DFT results

- MnIn2F6 (P-1): r²SCAN+rVV10 computed Kane parameter E_p for the transition across the lowest direct bandgap 0.37 eV
- Ba16GeO17 (P21/m), gap: HSE06, wavelength: 589, thickness: 500: r²SCAN+rVV10 computed Kane parameter E_p for the transition across the lowest direct bandgap 2.83 eV
- RbMoBr3Cl3 (Cm): r²SCAN+U+rVV10 computed Kane parameter E_p for the transition across the lowest direct bandgap 0.12 eV, computed optical absorption edge minus bandgap 0.01 eV
- Li2Sr5Ca10Si4S18 (P3m1): r²SCAN+rVV10 computed Kane parameter E_p for the transition across the lowest direct bandgap 1.42 eV